* BaCr4S7 [P21/c], at 600 K: r2SCAN 50% thermal conductivity accumulation frequency 69 cm-1, 90% thermal conductivity accumulation frequency 204 cm-1
* RbAuUSe3 [Cmcm]: r2SCAN+rVV10 band center ε_5f − E_VBM of occupied U states -0.68 eV, selenium 4p occupation number per atom 4.6, band center ε_4p − E_VBM of occupied Se states -2.80 eV
* Sr6Sn2Si [P-62m]: r2SCAN absorptive part of the interband relative permittivity at 3 eV 8.7, absorptive part of the interband relative permittivity at 5 eV 4.8
* BaSr3Mg4 [P4/mmm]: r2SCAN shear modulus of elasticity 11.4 GPa, elastic modulus 28.5 GPa, Poisson coefficient 0.25, ρ 2.71 g cm⁻³, inverse volume compressibility 19.3 GPa, universal anisotropy factor AU 2.6
* La10Sn4O3 [I4/mmm], (001) surface: r2SCAN WF 2.72 eV
* HgC4N3H5Cl2 [P21/m]: r2SCAN+rVV10 electron DOS effective mass 1.1 m₀, effective density of states in the conduction band at 300 K 2.9e+19 per cm³, ΔE to next CB 0.03 eV, hole effective mass 1.7 m₀, DOS effective mass m*_DOS (holes) 2.6 m₀, valence band effective density of states Nv at 300 K 1.1e+20 per cm³
* tetragonal spinel CuCr2O4: r2SCANh calculated Eg^dir 1.56 eV, ρ 5.50 g cm⁻³, formation energy with respect to competing phases 7 meV atom⁻¹ [experimental value: density = 5.4 g/cm³ (tetragonal spinel)]
* In4AlP3N2 [Cm]: PBEsol B0 91 GPa